First-principles data

At the r²SCAN level, CeTh2O4S2 [I4/mmm] shows a density of 8.26 g/cm³, an energy above competing phases of 19 meV/atom and a cohesive energy of 7.16 eV/atom. At the r²SCAN level, MgLaSi [I4$_{1}$md, #109] shows a density of 4.13 g/cm³ and a cohesive energy of 3.93 eV/atom. According to r²SCAN+rVV10, CrCsCl$_{3}$ [P2$_{1}$/c, #14] has a density of 3.44 g/cm³, an energy above competing phases of 38 meV/atom and a cohesive energy of 3.54 eV/atom. At the r²SCAN level, CdRu2O6 [P42/mnm] shows a density of 6.60 g/cm³, an energy above competing phases of 55 meV/atom and a cohesive energy of 4.50 eV/atom. According to r²SCAN+rVV10, PbPdTh [P-62m, #189] has a density of 12.46 g/cm³, a cohesive energy of 5.33 eV/atom and a states at Fermi level of 0.517 per eV per atom. At the r²SCAN level, FeB-type LaSi [Pnma] shows a density of 5.35 g/cm³. Experiment gives LaSi (Pnma) a density of 5.386 g/cm³ (orthorhombic, X-ray density). According to r²SCAN, Al$_{2}$GaTa [I4/mmm, #139] has a density of 8.09 g/cm³, an energy above competing phases of -33 meV/atom, a cohesive energy of 4.84 eV/atom and a states at Fermi level of 0.127 per eV per atom. At the r²SCAN level, SnRbCl$_{3}$ [R3m, #160] shows a density of 1.98 g/cm³, an energy above competing phases of 67 meV/atom and a cohesive energy of 3.15 eV/atom. According to r²SCAN, As$_{2}$O$_{3}$ [Cmc2$_{1}$, #36] has a density of 3.72 g/cm³ and a cohesive energy of 4.08 eV/atom. In experiments on As2O3 (phase not stated), the density is 3.86 g/cm³ (293 K) and the cohesive energy is 4.16 eV per atom (heats of formation). At the GGA-PBE level, Pa5U2N12 [P-1] shows a density of 10.85 g/cm³, an energy above competing phases of -47 meV/atom, a cohesive energy of 7.45 eV/atom and a states at Fermi level of 0.32 per eV per atom. At the r²SCAN level, MoNbTiB$_{2}$ [Pmc2$_{1}$, #26] shows a density of 7.25 g/cm³, an energy above competing phases of -19 meV/atom, a cohesive energy of 6.57 eV/atom and a states at Fermi level of 0.24 per eV per atom. According to r²SCAN, PtOs$_{3}$Hf$_{2}$Sc$_{2}$ [P4/mmm, #123] has a density of 14.81 g/cm³, a cohesive energy of 7.23 eV/atom and a states at Fermi level of 0.15 per eV per atom. At the GGA-PBE level, Ir4PbB4 [P42/n] shows a density of 14.23 g/cm³, an energy above competing phases of 56 meV/atom, a cohesive energy of 6.50 eV/atom and a states at Fermi level of 0.35 per eV per atom. According to r²SCAN+rVV10, NdSbTe [P4/nmm, #129] has a density of 7.31 g/cm³, an energy above competing phases of -97 meV/atom and a states at Fermi level of 0.22 per eV per atom. At the r²SCAN+U+rVV10 level, NiO$_{2}$H$_{2}$ [Cm, #8] shows a density of 4.16 g/cm³ and an energy above competing phases of -18 meV/atom. In the lab, NiO2H2 (P-3m1) shows a density of 3.94 g/cm³ (X-ray). According to r²SCAN, ScSr$_{2}$AsS$_{2}$ [I4/mmm, #139] has a density of 3.97 g/cm³ and an energy above competing phases of 152 meV/atom. According to r²SCAN, Pt$_{5}$Zr$_{2}$Sc$_{2}$U [Cmcm, #63] has a density of 12.54 g/cm³, an energy above competing phases of 27 meV/atom, a cohesive energy of 6.48 eV/atom and a states at Fermi level of 0.71 per eV per atom. At the GGA-PBE level, Y2AlGe2 [Immm] shows a density of 5.40 g/cm³, an energy above competing phases of 5 meV/atom, a cohesive energy of 4.61 eV/atom and a states at Fermi level of 0.53 per eV per atom. At the r²SCAN level, half-Heusler AlLiGe shows a density of 3.33 g/cm³, an energy above competing phases of -153 meV/atom and a cohesive energy of 3.37 eV/atom. At the r²SCAN level, BiPb$_{2}$K$_{2}$Sb [P3m1, #156] shows a density of 5.81 g/cm³, an energy above competing phases of 7 meV/atom and a cohesive energy of 2.43 eV/atom. According to r²SCAN+rVV10, Sc$_{2}$Sb$_{3}$Te$_{3}$I$_{9}$ [P31m, #157] has a density of 5.14 g/cm³, an energy above competing phases of 7 meV/atom and a cohesive energy of 3.01 eV/atom. According to r²SCAN+rVV10, AgGeBr$_{3}$ [R3c, #161] has a density of 4.75 g/cm³ and a cohesive energy of 2.82 eV/atom. According to r²SCAN, PtNa$_{2}$H$_{4}$ [I4/mmm, #139] has a density of 4.53 g/cm³, an energy above competing phases of -33 meV/atom and a cohesive energy of 2.90 eV/atom. According to GGA-PBE, InHfTaO6 [P42nm] has a density of 8.26 g/cm³, an energy above competing phases of 34 meV/atom and a cohesive energy of 6.63 eV/atom. At the r²SCAN level, W$_{5}$Zn$_{3}$N$_{8}$ [R3m, #160] shows a density of 12.60 g/cm³, an energy above competing phases of 221 meV/atom, a cohesive energy of 5.40 eV/atom and a states at Fermi level of 0.21 per eV per atom. According to r²SCAN, Tm3ScTe6 [Fdd2] has a density of 6.62 g/cm³ and an energy above competing phases of 1 meV/atom. According to r²SCAN+rVV10, ordered CsI$_{2.5}$Br$_{0.5}$ [Cm, #8] has a density of 4.44 g/cm³, an energy above competing phases of 70 meV/atom and a cohesive energy of 2.23 eV/atom. At the r²SCAN+U+rVV10 level, TlVHBr2 [Amm2] shows a density of 5.48 g/cm³ and an energy above competing phases of 93 meV/atom. At the r²SCAN+rVV10 level, Pb$_{2}$BaSb [P4/mmm, #123] shows a density of 8.73 g/cm³, an energy above competing phases of 93 meV/atom, a cohesive energy of 3.34 eV/atom and a states at Fermi level of 0.58 per eV per atom. According to GGA-PBE, CuIr$_{2}$Y$_{4}$Br$_{2}$ [I4/mmm, #139] has a density of 7.31 g/cm³, an energy above competing phases of 129 meV/atom, a cohesive energy of 5.10 eV/atom and a states at Fermi level of 0.74 per eV per atom. At the r²SCAN level, PtBaSi [P2$_{1}$3, #198] shows a density of 8.05 g/cm³, an energy above competing phases of -172 meV/atom, a cohesive energy of 5.20 eV/atom and a states at Fermi level of 0.21 per eV per atom. At the r²SCAN level, Sn$_{2}$Na$_{2}$O$_{3}$ [R32, #155] shows a density of 4.48 g/cm³, an energy above competing phases of 133 meV/atom and a cohesive energy of 3.97 eV/atom.